Simulation summary

SrBi<sub>2</sub>SnS<sub>6</sub> (R3); r²SCAN+rVV10; mean Bader charge on strontium atoms 1.54 e; mean Bader charge on bismuth atoms 1.40 e; mean Bader charge on tin atoms 1.73 e; mean Bader charge on sulfur atoms -1.01 e
ScNi<sub>2</sub>Rh (P4/mmm); r2SCAN; mean Bader charge on scandium atoms 1.54 e; mean Bader charge on nickel atoms -0.34 e; mean Bader charge on rhodium atoms -0.86 e